Computed values

SevenNet-l3i5 (machine-learned potential) predicts that LuInAl2O6 in P4/mmm has a unit cell volume of 100.5 Å³ and a number of atoms in the cell of 10.

DFT (r2SCAN) predicts that rhombohedral titanium tantalum iridium carbide (Ti5Ta2Ir2C6) in #166 has a unit cell volume (hexagonal axes, 45 atoms) of 515.2 Å³.